Simulation summary

Sr2SnBi2 in Cmc21, (001) surface / r2SCAN+rVV10 / γ_surf 0.50 J m⁻²
SnZnSbP(010) surface in Cc, monoclinic, SnSb termination above P / r2SCAN+rVV10 / γ_surf 0.75 J m⁻²